Simulation summary

We ran r2SCAN meta-GGA on CuAu-ordered Ga₀.₅Al₀.₅N (No. 115) (temperature: 300) and found that its largest eigenvalue of κ_lat (r2SCAN, phonon BTE, T = 300 K) is 158.46 W/m·K, its mean κ_lat at 300 K with no phonon–isotope scattering (r2SCAN phonon BTE) is 154.73 W/m·K, its fractional four-phonon contribution to the inverse lifetime of heat-carrying phonons at 300 K from Boltzmann transport theory at the r2SCAN level is 2.0 %, its phonon mean free path at 50% cumulative lattice thermal conductivity at 300 K (BTE, r2SCAN) is 325.6 nm, its r2SCAN-BTE κ_l ∥ a at 300 K is 158.46 W/m·K and its κ_L along b at 300 K (r2SCAN, phonon BTE) is 158.46 W/m·K.